| crystal | symmetry | theory | bulk modulus B0 [GPa] |
|---|---|---|---|
| Sc2RuPt | P4/mmm | r2SCAN | 156 |
| ZrNb3Ti2Ge4 | Amm2 | SevenNet-0 (machine-learned potential) | 154 |
| ordered Si0.5Ge0.125Sn0.375 | R3m | HSE06 | 62 |
| Hg5ZnS2Te4 | P3m1 | r2SCAN | 45 |
| MoPO4·H2O | C2/c | r2SCAN | 73 |
| ScIrCu6 | Fm-3m | PBEsol | 170 |
| AlPS2Se2 | P1 | r2SCAN | 25 |
| La2PdCu | Amm2 | r2SCAN | 58 |
| Ca2ScSbO6 | C2/m | r2SCAN | 165 |
| PbMn2Ti3O12 | P-421m | r2SCAN+U | 217 |
| LaNiNb2O7Cl | P4/mmm | PET-OMat-S (machine-learned potential) | 137 |
| KLu2TaO6 | C2/m | PBEsol | 119 |